Calculated properties

Compound, Space group, Method, Result
Al3GaBP5, "R3m, no. 160", evGW0@r2SCAN, calculated smallest valence-to-conduction band gap at the same k-point 2.071 eV
AgY3GeS7, "P6_3, no. 173", r2SCAN meta-GGA, largest phonon frequency in the Brillouin zone 439 cm-1; zone-center wavenumber ν_LO of the highest longitudinal mode 439 cm-1; first moment of the normalized phonon density of states 201 cm-1; Debye temperature θ_D from the average phonon frequency 385 K; widest gap in the phonon density of states 47 cm-1; vibrational zero-point energy 37.3 meV per atom